Calculated properties

Q: What does r2SCAN+rVV10 give for SiSe2(100) [Ibam]/Cu2ZnSiS4(110) [Pmn21]?
A: The work of separation (WoS) is 0.31 J m-2, the minimum atom–atom distance between film and substrate is 2.59 Å and the interface dipole is -0.33 eV.

Task: estimate the DFT-HSE06 result for BaSr2MnS4 (Cmcm).
Answer: calculated lowest direct bandgap 2.97 eV

Q: What does r2SCAN+SOC give for InAsSe3 (Cmc21) (remark: The undoped crystal's own electrons and holes change the coefficient by 10 μV/K or more up to 10¹⁸ per cm³ at 900 K, and the second set's often at heavier doping and lower temperature too. Those values hang on the gap, and on giving electrons and holes the same relaxation time. r2SCAN usually makes a gap too narrow. HSE06 gives these bands a gap of 1.12 eV)?
A: The undoped Seebeck coefficient at 600 K is -293 μV/K and the undoped Seebeck coefficient at 900 K is -212 μV/K.

Task: estimate the DFT-r2SCAN result for Na9Sn4 (P63/mmc).
Answer: formation energy from the elements -0.25 eV atom⁻¹

Task: estimate the MS-B86bl result for IrAgSn4 (P4/mmm).
Answer: atomic volume 23.2 Å³/atom

Task: estimate the r2SCAN shifted to the HSE06 gap result for CuGeTeO6 (C2/c).
Answer: direct optical absorption onset E_onset at 1 μm⁻¹ 3.87 eV, calculated absorption edge offset above E_g 0.05 eV, direct optical absorption onset E_onset at 10 μm⁻¹ 3.93 eV, direct absorption coefficient at 589 nm 0.00 per μm and theoretical maximum power conversion efficiency of a 0.5 μm thick solar cell from direct absorption 0.1 %

Q: What does DFT-r2SCAN give for Hf4O (Fdd2)?
A: The orbital-resolved DOS at E_F for Hf 5d (eV⁻¹ per Hf atom) is 0.46 and the orbital-resolved DOS at E_F for O 2p (eV⁻¹ per O atom) is 0.024.

Task: estimate the DFT-r2SCAN result for the (103) surface of YNi2Si2 (I4/mmm) (top layer Ni, then Si).
Answer: workfunction 4.13 eV

Task: estimate the DFT-PBEsol result for Mg5Si3 (I4/mcm).
Answer: formation energy from the elements -0.08 eV atom⁻¹

Task: estimate the DFT-r2SCAN result for Sr3Zn3In (C2/m).
Answer: ω_p 2.93 eV, root mean square (RMS) electron velocity on the Fermi surface 3.93 ×10⁵ m/s, bulk resistivity × electron mean free path 24.6 ×10⁻¹⁶ Ω m², ω_p,min 1.84 eV, Drude plasma energy (maximum over directions) 3.66 eV and ρλ product along the best axis 16.4 ×10⁻¹⁶ Ω m²

Task: estimate the DFT-r2SCAN result for La4CrGa12 (Im-3m).
Answer: DOS at the Fermi level 0.40 per eV per atom

Task: estimate the DFT-r2SCAN result for Ba2ZnGa3Al4 (P-4m2).
Answer: shear modulus μ 34.5 GPa, Young's modulus (Y) 85.6 GPa, Poisson's ratio 0.24, mass density 4.85 g/cm^3, bulk modulus under hydrostatic loading 55.2 GPa and universal elastic anisotropy index 0.13